DFT results

MgFe3Cr8O16 (P-4m2); r2SCANh; density ρ: 4.94 g/cc; energy relative to competing phases: 1 meV per atom
melt-quenched amorphous SiMgOxNy (Si:Mg = 56:44, O:N = 79:21); r2SCAN+rVV10 (remark: a learned potential made the glass); density ρ: 2.83 g/cc
tetragonal Zn2CoF6 (P-42_1m); r2SCAN+U; density ρ: 4.84 g/cc; energy relative to competing phases: 0 meV per atom
melt-quenched amorphous Al0.64Si0.36O1.68; r2SCAN+rVV10 (remark: a learned potential made the glass); density ρ: 2.82 g/cc
monoclinic Hf5TiC6 (C2/m); r²SCAN; density ρ: 11.55 g/cc; energy relative to competing phases: 29 meV per atom; cohesive energy (E_coh): 7.89 eV atom⁻¹; total DOS at the Fermi energy: 0.12 per eV per atom
rhombohedral Ag7Co7Au6Rh6O26 (R-3); r2SCAN+U; density ρ: 9.19 g/cc; energy relative to competing phases: 23 meV per atom
hexagonal RbY2AsTe2 (P6_3/mmc); r2SCAN+rVV10; density ρ: 5.13 g/cc; energy relative to competing phases: 37 meV per atom; cohesive energy (E_coh): 4.61 eV atom⁻¹
rhombohedral Zr3ON (R-3); r²SCAN; density ρ: 6.99 g/cc; energy relative to competing phases: 38 meV per atom; cohesive energy (E_coh): 6.89 eV atom⁻¹; total DOS at the Fermi energy: 0.50 per eV per atom
melt-quenched amorphous Zr0.48Al0.32Hf0.2O1.84; r2SCAN+rVV10 (remark: a learned potential made the glass); density ρ: 5.78 g/cc
melt-quenched amorphous As18Ge28Se43Si11; a learned potential; density ρ: 4.210 g/cc; total atomic number density: 35.779 atoms/nm³; ⟨CN⟩: 2.964
orthorhombic Si7C (Pmm2); r²SCAN; density ρ: 2.508 g/cc; mean nearest-neighbor separation: 2.137 Å; a: 3.633 Å; cell parameter along the b axis: 7.352 Å; c: 5.171 Å; average distance from the Si site to the atoms in its nearest-neighbour shell: 2.265 Å
monoclinic Zr3PtB3 (Cm), spin-restricted; r²SCAN; density ρ: 8.49 g/cc; cohesive energy (E_coh): 6.86 eV atom⁻¹; total DOS at the Fermi energy: 0.33 per eV per atom
tetragonal FeCo4Ga3 (P4/mmm); r²SCAN; density ρ: 8.93 g/cc; energy relative to competing phases: 18 meV per atom; cohesive energy (E_coh): 4.21 eV atom⁻¹; total DOS at the Fermi energy: 0.25 per eV per atom
tetragonal Mg3Ti2Ru (P4/mmm); r²SCAN; density ρ: 4.040 g/cc; mean nearest-neighbor separation: 2.846 Å; a: 3.103 Å; c: 11.51 Å; average of the 13 shortest interatomic distances from the Ti site: 2.925 Å
melt-quenched amorphous S21.6Sb17Si11Te50.4; a learned potential; density ρ: 4.712 g/cc; total atomic number density: 29.864 atoms/nm³; ⟨CN⟩: 2.763
BaTi2Se5 (P21/m); r²SCAN; density ρ: 5.09 g/cc; energy relative to competing phases: 27 meV per atom; cohesive energy (E_coh): 4.57 eV atom⁻¹; total DOS at the Fermi energy: 0.28 per eV per atom
cubic ZrC; r²SCAN; density ρ: 6.55 g/cc; energy relative to competing phases: -64 meV per atom; cohesive energy (E_coh): 7.65 eV atom⁻¹; total DOS at the Fermi energy: 0.13 per eV per atom [experiment: density 6.6 g/cm³ (cubic face-centered), cohesive energy 1530 kJ/mol, or 7.929 eV per atom (B1)]
cubic BaRhF6 (Fm-3m); r²SCAN; density ρ: 3.25 g/cc
orthorhombic CaNi3Zn2 (Cmmm); r2SCAN+rVV10; density ρ: 6.69 g/cc; energy relative to competing phases: -9 meV per atom; cohesive energy (E_coh): 3.63 eV atom⁻¹; total DOS at the Fermi energy: 0.41 per eV per atom
tetragonal CdZn3Se4 (I-42m); r²SCAN; density ρ: 5.37 g/cc; energy relative to competing phases: 8 meV per atom; cohesive energy (E_coh): 2.77 eV atom⁻¹
ZrTi2Co (P4/mmm); r²SCAN; density ρ: 6.15 g/cc; energy relative to competing phases: 65 meV per atom; cohesive energy (E_coh): 5.09 eV atom⁻¹; total DOS at the Fermi energy: 0.91 per eV per atom
AuHf30SbC15TeBr28 (Cm); r²SCAN; density ρ: 7.64 g/cc; energy relative to competing phases: 34 meV per atom; cohesive energy (E_coh): 5.90 eV atom⁻¹; total DOS at the Fermi energy: 0.10 per eV per atom
BiCoGeO5 (P21/c); r2SCAN+U+rVV10; density ρ: 7.94 g/cc; energy relative to competing phases: 29 meV per atom
melt-quenched amorphous YSrOxNy (Y:Sr = 60:40, O:N = 92:8); r2SCAN+rVV10 (remark: a learned potential made the glass); density ρ: 4.814 g/cc; tensile modulus: 81.097 GPa; cation coordination number (mean): 5.669; average bond length: 2.381 Å; formation energy: -3.273 eV atom⁻¹
YbPo (Fm-3m); r²SCAN; density ρ: 9.40 g/cc; energy relative to competing phases: -334 meV per atom; cohesive energy (E_coh): 3.60 eV atom⁻¹
melt-quenched amorphous Sb37Se63; r2SCAN+rVV10; density ρ: 5.187 g/cc; average bond length: 2.645 Å; formation energy: -0.161 eV atom⁻¹
monoclinic Nb4Pt2In5 (P2/m); r²SCAN; density ρ: 10.55 g/cc; mean nearest-neighbor separation: 2.810 Å; a: 7.471 Å; cell parameter along the b axis: 2.943 Å; c: 9.573 Å; conventional unit-cell parameter β: 93.38 deg
amorphous Ga39Sn34Zn27 oxide; r2SCAN+rVV10 (remark: a learned potential made the glass); density ρ: 6.02 g/cc
monoclinic ScFe10Si2 (C2/m); r²SCAN; density ρ: 6.78 g/cc; energy relative to competing phases: 33 meV per atom; cohesive energy (E_coh): 4.80 eV atom⁻¹; total DOS at the Fermi energy: 0.62 per eV per atom
tetragonal LaFe4Si2 (P4/nmm); r²SCAN; density ρ: 6.50 g/cc; energy relative to competing phases: 86 meV per atom; cohesive energy (E_coh): 4.87 eV atom⁻¹; total DOS at the Fermi energy: 0.43 per eV per atom
orthorhombic NiP2 (Pnnm); r²SCAN; density ρ: 4.87 g/cc; energy relative to competing phases: -57 meV per atom; cohesive energy (E_coh): 4.24 eV atom⁻¹; total DOS at the Fermi energy: 0.19 per eV per atom [experiment: NiP2 (C2/c): density 4.62 g/cm³]
orthorhombic W2RhZn (Pmma); r²SCAN; density ρ: 15.07 g/cc; energy relative to competing phases: 71 meV per atom; cohesive energy (E_coh): 5.88 eV atom⁻¹; total DOS at the Fermi energy: 0.49 per eV per atom